Computed values

| Formula | Space group | System | Functional | Remark | Result | lab value |
|---|---|---|---|---|---|---|
| Ni₂BeSi | P4/mmm, tetragonal | - | a learned potential, on a structure that the potential relaxed and DFT didn't | - | volume by a learned potential, on a structure that it relaxed and DFT didn't 9.86 Å³ per atom; formation energy by a learned potential, on a structure that it relaxed and DFT didn't -0.422 eV per atom; energy above rivals by a learned potential, on a structure that it relaxed and DFT didn't 96 meV per atom | - |
| C₁₀H₁₂N₂O | P1̄, triclinic | - | HSE06 | - | theoretical band gap 3.6 eV | - |
| phenakite-type Li₂SeO₄ | - | - | r²SCAN | - | hole mass (in the ab plane) 7.8 m_e; hole mass (along c) 9.9 m_e | - |
| Li10Zn4O9 | P42/nmc | +1% biaxial strain in the (001) plane | r2SCAN+D3(BJ)-ATM | - | hole mass (harmonic mean over directions) 1.864 m_e; energy relative to the unstrained cell 1.150 meV/atom; mean in-plane stress, positive in tension 1.963 GPa | - |
| NbN | P6̄2m, hexagonal | - | GGA-PBEsol | - | energy of formation -1.3 eV per atom | NbN (phase not stated): formation enthalpy -237.42 kJ/mol (298 K) |
| orthorhombic FeGaO3 | Pna21 | (100) surface, ending in 3 O over Fe2Ga2O3 | r2SCAN+U | - | moment within spheres of topmost atoms (Fe) 3.70 μB | - |
| Ta₃WNS | P4mm, tetragonal | - | r2SCAN+rVV10 | - | bulk modulus 218 GPa | - |
| Tl3La2DyTe6 | C2/m | - | r2SCAN+rVV10 shifted to the HSE06 gap | 4f levels left out | theoretical onset above band gap 1.18 eV; onset of direct absorption at 10 per μm 2.88 eV; direct absorption at 589 nm 0.018 per μm; efficiency of an ideal solar cell 0.5 μm thick by direct absorption 6.4 % | - |
| Mg3Sc2Ru | P4/mmm | Li substituting for Mg (next to 12 Mg), 1 in 27 | r²SCAN | - | substitution energy 0.0 eV | - |
| HgZnSe₂ | P3m1, trigonal | neutral Hg self-interstitial (Hgᵢ), 48-atom cell | HSE06 | - | theoretical widest gap near the Fermi level 0.587 eV; theoretical gap between filled and empty levels 0.587 eV | - |
| Na₆(PF₆)F₆ | P1̄, triclinic | - | r²SCAN | - | energy above hull 62 meV/atom; cohesive energy 3.81 eV/atom; density 2.55 g/cm³ | - |
| Mn₅Sb₂ | Ibam, orthorhombic | - | r²SCAN | - | net spin moment (with spin-orbit coupling) 1.22 μB per formula unit | - |